DFT results

formula, space group, case, method, remark, formation enthalpy [eV per atom], expt.
sigma-Ta2Al, P42/mnm, -, rev-vdW-DF2, -, -0.2, "formation enthalpy = -34.2 kJ/mol (298 K, Knudsen effusion mass spectrometry)"
La₂YZn₂Ga₂, R3̄m, -, r²SCAN, -, -0.5, -
diopside (CaMgSi2O6), C2/c, -, r²SCAN, -, -3.2, "formation enthalpy = -3206.2 kJ/mol (diopside, 298 K)"
KCuHfSe₂S, Cmcm, -, r²SCAN, -, -1.4, -
CsLiNpCl₆, P3̄1c, -, r²SCAN+U, -, -2.2, -
Mg₂FeB₆, Pbam, -, r²SCAN, -, -0.2, -
MnAu5, Cmmm, -, r²SCAN, doubtful: it includes the strain energy of another functional's geometry, -0.1, -
Fr2AmO2F4, C2/m, -, r²SCAN, -, -2.8, -
Fe₃Ni₁₃, P6̄m2, -, r²SCAN, -, -0.1, -
Nb3O, R-3c, -, r²SCAN, -, -1.0, -
LaMn6Te8, Fm-3m, -, r²SCAN, -, -0.6, -
Ti₄In₂ON, P3̄m1, -, r²SCAN, -, -1.3, -
TaNb4Sb4, I4/m, -, r²SCAN, -, -0.4, -
PbHg₂Cl₆, P1̄, -, r²SCAN+rVV10, -, -1.0, -
Ca₈N₅, F4̄3m, -, r²SCAN, -, -0.9, -
Rh2ZnSn, Fm-3m, -, r²SCAN, -, -0.5, -
ordered Mg₁.₅Zn₁.₅Pd, Cmcm, -, r²SCAN, -, -0.4, -
Lu₂HfO₅, C2/c, -, HSE, -, -3.6, -
Pd₃In₄, C2/m, -, GGA-PBEsol, -, -0.4, -
Zn₃Ni₂Al₃S₈, P4̄, -, r²SCAN, -, -0.9, -
KRu₂O₈, C2/m, -, r²SCAN, -, -1.0, -
Zr₂Te, C2/m, -, r²SCAN+rVV10, -, -0.7, -
MnFe₂F₆, P4₂/mnm, -, r²SCAN+U, -, -2.7, -
ordered W₀.₅Mo₀.₅S₂, -, sheet, HSE, doubtful: it includes the strain energy of another functional's geometry, -0.9, -
YbB₆, Pm3̄m, -, HSE06+D3, -, -0.5, -
Sn₅Se₆, C2/m, -, r²SCAN+rVV10, -, -0.4, -
Y2CoGa, P4/mmm, -, r²SCAN, -, -0.4, -
Hf₂TiNbGe₂, P4̄m2, -, r²SCAN, -, -0.7, -
Zr4O4TeS3, I4mm, -, rev-vdW-DF2, -, -2.6, -
In₃HfO₆, R3̄, -, r²SCAN, -, -2.2, -
LiPd₆Si₄, P6̄m2, -, r²SCAN, -, -0.6, -
SrMgGaSn2, I-4m2, -, r²SCAN, -, -0.4, -